Computed values

With r²SCAN+rVV10, we obtain for a (010)-oriented CuNbF8 surface (P2/c, #13) a surface semi-local DFT electron affinity (EA) of 8.46 eV and a surface ionization potential (semilocal DFT) of 10.27 eV. With r²SCAN+rVV10, we obtain for a (0001)-oriented TbH2Cl surface (R-3m, #166) (remark: 4f levels left out) a surface semi-local DFT electron affinity (EA) of 3.34 eV and a surface ionization potential (semilocal DFT) of 5.40 eV. Calculations on a (110)-oriented MnGeO4 surface (Pbcn, #60) with r²SCAN+rVV10 yield a surface semi-local DFT electron affinity (EA) of 5.94 eV and a surface ionization potential (semilocal DFT) of 8.18 eV. With r²SCAN, we obtain for a (211)-oriented lanthanum zirconate pyrochlore surface (remark: a learned potential puts a cut that couldn't be used 0.42 J/m² lower) a surface semi-local DFT electron affinity (EA) of 1.04 eV and a surface ionization potential (semilocal DFT) of 5.65 eV.